First-principles data

- PtPd₂RhGe₂ (Pmc2₁, #26): r²SCAN rhodium 4d density of states at the Fermi energy per eV per rhodium atom 0.48, palladium 4d density of states at the Fermi energy per eV per palladium atom 0.14, platinum 5d density of states at the Fermi energy per eV per platinum atom 0.17, germanium 4s density of states at the Fermi energy per eV per germanium atom 0.032, germanium 4p density of states at the Fermi energy per eV per germanium atom 0.17
- Bi₂O₃ (C2/c, #15), (20-3) facet: r2SCAN+rVV10 surface energy σ 0.40 J/m^2
- Ti₅Si₂Te₂ (Cmce, #64): r²SCAN real permittivity ε′ at 633 nm -0.25, dielectric loss factor ε″ at 633 nm wavelength 15
- Al5N2As3 (Cm): PET-OMAD-S (machine-learned potential) lowest zone-center optical phonon frequency (negative if imaginary) 88.88 cm⁻¹